Computed values

When Nb2PS [Imm2, #44] is calculated with r2SCAN (remark: the crystal is unstable), the energy liberated by reaction with solid Al is 1.10 eV per Al atom.